Q: What does DFT-HSE06 give for ScTi5 (P-62m)?
A: The elastic constant C33 is 179.6 GPa, the elastic constant C44 is 68.53 GPa, the Poisson's ratio (Hill average) is 0.258, the longitudinal speed of sound in a polycrystal is 6.715 km/s, the transverse speed of sound in a polycrystal is 3.837 km/s and the elastic Debye temperature is 482.6 K.